First-principles data

Hf1 Mo1 Nb2 (space group F-43m), (1 1 0) facet, slab: large; RPBE; adsorption energy of O by RPBE: -2.245 eV